With PBE, we obtain for antiperovskite Sc3InB (Pm-3m) a cell volume V of 103.0 Å³ and a number of formula units Z of 1.